First-principles data

When V2GeN (P63/mmc) is calculated with r²SCAN, the total magnetic moment is 0.00 μB/formula unit.